trigonal Cu2InAlO4 (P-3m1, #164) / SevenNet-0+D3(BJ) (machine-learned potential) / volume of the unit cell: 94.65 Å³ / number of atoms in the cell: 8 / volume per atom: 11.83 Å³
tetragonal Ag4Zn5 (I4/mmm, #139) / PBEsol / volume of the conventional unit cell (Z = 2): 271.6 Å³ / volume per atom: 15.09 Å³
monoclinic HfNbMo2N4 (P2/m, #10) / PET-MAD-S 1.6 (machine-learned potential) / volume of the conventional unit cell (Z = 1): 85.48 Å³ / volume per atom: 10.68 Å³
triclinic AlIn5P5As (P1, #1) / PET-OMAD-S (machine-learned potential) / volume of the unit cell (Z = 1): 299.0 Å³ / volume per atom: 24.92 Å³
monoclinic InAlBAs3 (Pm, #6) / HSE06 / volume of the unit cell: 253.4 Å³ / number of atoms in the cell: 12
trigonal TaMoSiC3 (P3m1, #156) / PBEsol / unit-cell volume (6 atoms): 73.36 Å³
monoclinic Al2GaP3 (Cc, #9) / PET-MAD-S 1.6 (machine-learned potential) / conventional cell volume: 490.4 Å³ / number of atoms in the cell: 24
monoclinic Sr2AlUO6 (P2_1/c, #14) / r2SCAN / unit cell volume: 261.6 Å³ / number of atoms in the cell: 20
RuIr (P4/mmm) / PBE / unit-cell volume (Z = 1): 28.22 Å³ / volume per atom: 14.11 Å³
orthorhombic CaIrRh (Imma, #74) / MACE-MPA-0 (machine-learned potential) / unit cell volume (Z = 4): 218.6 Å³
MoSi2-type Au2Al / EAM (force field) / cell volume V (Z = 2): 104.2 Å³ / volume per atom: 17.37 Å³
ilmenite-type ZnSnO3 (R-3) / PET-MAD-S 1.6 (machine-learned potential) / volume of the unit cell (hexagonal axes, 30 atoms): 341.9 Å³
hexagonal Hf2Zr3VN6 (P-62m, #189) / LDA / unit-cell volume: 130.9 Å³ / number of atoms in the cell: 12 / volume per atom: 10.91 Å³
trigonal Na2YScS4 (P-3m1, #164) / r2SCAN / unit cell volume: 173.0 Å³ / number of formula units Z: 1
tetragonal ThMnCoGe2 (I4/mmm, #139) / r2SCAN / conventional cell volume (20 atoms): 357.4 Å³ / volume per atom: 17.87 Å³
Ba3Mg2Zn (P4/mmm) / MACE-MPA-0 (machine-learned potential) / unit cell volume: 231.2 Å³ / number of atoms in the cell: 6
orthorhombic CaMnO(AsO4) (P2_12_12_1, #19) / r²SCAN+U / unit-cell volume: 397.8 Å³ / number of formula units Z: 4 / volume per atom: 12.43 Å³
tetragonal Lu4Cu4O4SSe3 (P4mm, #99) / PBEsol / conventional cell volume: 240.6 Å³ / number of atoms in the cell: 16 / volume per atom: 15.04 Å³
trigonal BiSiI (P3m1, #156) / r²SCAN+rVV10 / volume of the unit cell (6 atoms): 209.9 Å³
AgZnAl2 (R-3m) / r2SCAN / unit cell volume (hexagonal axes): 191.5 Å³ / number of atoms in the cell: 12
monoclinic FeScO2(OH)2 (P2_1, #4) / r2SCAN / cell volume V: 142.2 Å³ / number of formula units Z: 2 / volume per atom: 8.890 Å³
hexagonal LiLa3As2Te3 (P6_3/mcm, #193) / PBE / cell volume (Z = 2): 481.9 Å³
Os2N (P63/mmc) / r²SCAN+rVV10 / conventional cell volume: 67.37 Å³ / number of formula units Z: 2
cubic V3Se (Pm-3n, #223) / MS-PBEl / cell volume V (Z = 2): 104.1 Å³
cubic TiVO3 (Pm-3m, #221) / PBEsol (remark: not the ground state) / conventional cell volume: 54.57 Å³ / number of atoms in the cell: 5
monoclinic Cu5AlSi (C2/m, #12) / r2SCAN / volume of the conventional unit cell: 342.2 Å³ / number of atoms in the cell: 28
ZnIn2SnN4 (I-42m) / LDA / volume of the unit cell: 228.2 Å³ / number of formula units Z: 2 / volume per atom: 14.26 Å³
monoclinic Pb2Sn2SeTe3 (Cm, #8) / PBEsol / unit cell volume: 495.7 Å³ / number of atoms in the cell: 16
Cu3Au-type VIr3 / HSE06 / conventional cell volume (Z = 1): 54.72 Å³ / volume per atom: 13.68 Å³
Pd7BiSb2 (I4/mmm) / r2SCAN / volume of the unit cell: 369.8 Å³ / number of atoms in the cell: 20 / volume per atom: 18.49 Å³
alpha-V2O5 (Pmmn, #59) / r2SCAN / cell volume: 175.7 Å³ / number of atoms in the cell: 14 / volume per atom: 12.55 Å³
trigonal Hf3C2 (P-3m1, #164) / PBEsol / cell volume: 72.77 Å³ / number of formula units Z: 1 / volume per atom: 14.55 Å³